DFT results

Compound  Space group  System  Functional  Bulk modulus [GPa]  observed
scandium zirconium nitride (ScZr2N3)  P6_3/mmc  -  r2SCAN+rVV10  241  -
yttrium palladium selenide (Y5PdSe4)  C2/m  -  DFT-r2SCAN  74  -
Nb-Ru-Al compound Nb2RuAl3  P6_3/mmc  -  DFT-r2SCAN  179  -
Hf-Pd-Cu compound Hf2Pd3Cu  P4mm  -  DFT-r2SCAN  168  -
Mg-In compound Mg7In4  P-6m2  -  DFT-r2SCAN  45  -
cubic CaSiO3 perovskite  Pm-3m  -  DFT-r2SCAN  244  bulk modulus = 232 GPa (perovskite, 298 K, isothermal)
ordered InAs0.25P0.75  P-43m  -  DFT-r2SCAN  66  -
orthorhombic ClNaO4  Cmcm  -  DFT-r2SCAN  26  -
Br3Cl2Cs2In  Cm  -  DFT-PBEsol  9  -
As7Na2Te12  C2/m  -  DFT-r2SCAN  29  -
Cr-Ni compound CrNi  P4/mmm  -  DFT-r2SCAN  159  -
Ni-Al compound NiAl2  I4/mmm  -  DFT-r2SCAN  124  -
Mn-Al compound Mn24Al5  I-43m  -  DFT-r2SCAN  75  -
half-Heusler HfIrSb  -  -  DFT-r2SCAN  169  -
ordered Cd0.25Hg0.5Zn0.25S  P3m1  -  DFT-PBEsol  63  -
Ca3BiP  Pnma  -  r2SCAN+rVV10  41  -
LuZn3N3  P63/mmc  -  DFT-r2SCAN  163  -
HfZr4In  P4/mmm  -  DFT-r2SCAN  96  -
neodymium vanadium oxide (NdVO3)  P-1  -  r2SCAN+U  186  -
Ba2CaYCo8O14  P1  -  r2SCAN+U  114  -
ordered Cu5Al0.5In0.5  P-62m  1 + 1 superlattice  MACE-MPA-0 (machine-learned potential)  123  -
scandium gallium oxide (Sc3GaO6)  R-3  -  DFT-r2SCAN  190  -
MgV4O8  Imm2  -  r2SCAN+U  132  -
CaCdMgSi2  I-4m2  -  PET-MAD-S 1.6 (machine-learned potential)  59  -
yttrium copper germanide (YCuGe)  P6_3/mmc  -  DFT-r2SCAN  96  -
Ba-Ir-Ga compound BaIrGa3  Imma  -  DFT-r2SCAN  85  -
CaFe2MgO12Ti4  Immm  -  r2SCAN+U  214  -
zirconium molybdenum nitride (ZrMoN)  P4/nmm  -  DFT-PBEsol  263  -
Cu2Se3Si  Imm2  -  DFT-r2SCAN  72  -
sodium aluminum selenide (NaAlSe2)  I-42d  -  DFT-r2SCAN  32  -
samarium indium telluride (SmInTe2)  R-3m  -  PET-OMat-S (machine-learned potential)  28  -
bismuth indium telluride (BiIn3Te2)  I4/mmm  -  r2SCAN+rVV10  50  -